crystal, symmetry, case, functional, remark, result
Sc4Ir2Ga, "R-3m, No. 166", -, r2SCAN, -, average Bader volume of Sc 11.4 Å³; average Bader volume of Ir 33.8 Å³; average Bader volume of Ga 20.2 Å³
HfTi2Te6, "P-31m, No. 162", "(0001) biaxial strain, ε = -1.2%", r2SCAN+D3(BJ), "doubtful: the average over energy may be far from the value at the Fermi level itself, and can even change the other way", N(E) within ~0.2 eV of E_F 0.393 states/eV per atom
BeZn3S4, "P-43m, No. 215", -, PBEsol, -, min. optical phonon freq. at Γ (imag. as negative) 92.35 cm⁻¹; direction-averaged optical dielectric constant 5.907; long-wavelength refractive index n_∞ averaged over polarisation directions 2.430; birefringence (n_e − n_o) 0.000
C19H15NOS2, "P21, No. 4", -, HSE06, -, theoretical E_g 4.0 eV
Hg3AsClI2, "Pm, No. 6", -, SCAN+rVV10, -, ΔH_f -0.4 eV/atom
TlPt2Se3, "P-3m1, No. 164", arsenic on the selenium site, r2SCAN with HSE06 band edges, -, luminescence band width at 300 K for capture of an electron by the defect with charge 0 0.17 eV
trinickel aluminide, "Pmmn, No. 59", "(001) slab, 4.3 Å thin film", LDA, -, WF 5.0 eV
Sn3F8, P21/c, holes, HSE06+SOC, -, thermopower S with 1e+18 carriers/cm³ at 900 K 789 μV/K; thermopower S with 1e+19 carriers/cm³ at 900 K 590 μV/K; thermopower S with 1e+20 carriers/cm³ at 900 K 392 μV/K; thermopower S with 1e+21 carriers/cm³ at 900 K 195 μV/K
C20H14N4O4, "P-1, No. 2", -, HSE06, -, theoretical E_g 2.2 eV
"glassy Ge–Se–S (40 at.% Ge, 24 at.% Se and 36 at.% S)", -, -, r2SCAN+rVV10, a learned potential made the glass, ρ 3.701 g cm⁻³; Young's modulus E 23.7 GPa; average coordination number 2.78; average bond length 2.331 Å; ΔE_f -0.215 eV/atom
W3NiB3, "Cmcm, No. 63", -, r2SCAN, "metallic, and in good metals electrons carry most of the heat", B/G 1.64; longitudinal sound velocity 6.55 km s⁻¹; shear wave velocity 3.80 km s⁻¹; average acoustic velocity 4.22 km s⁻¹; Debye temperature (Θ_D) 578 K; κ_min 1.7 W/(m·K)
Sr2CrMoO6, C2/m, -, HSE06, -, theoretical E_g 1.2 eV
"LaOS(201)/gallium arsenide (100), coincidence cell 2", -, -, r2SCAN+rVV10, -, interfacial work of separation 0.955 J/m^2; smallest cross-interface atomic separation 1.87 Å; interface dipole Δ -1.28 eV
Na3CeU2N6, "C2/m, No. 12", -, r2SCAN shifted to the HSE06 gap, -, theoretical absorption onset relative to the band gap 0.04 eV; optical absorption edge at 10 μm⁻¹ (direct transitions only) 2.51 eV; α at 589 nm (direct transitions only) 0.00 per μm; η_max of an ideal 0.5 μm thick solar cell (direct transitions only) 11.8 %
Sr2ZnSiS5, "P21/c, No. 14", -, r2SCAN, -, ΔH_f -1.6 eV/atom
SrTeS3, "Pna21, No. 33", -, r2SCAN+rVV10, -, elastic tensor component C11 56.3 GPa; elastic tensor component C12 22.6 GPa; elastic tensor component C13 22.6 GPa; elastic tensor component C22 41.9 GPa; elastic tensor component C23 22.8 GPa; elastic tensor component C33 57.5 GPa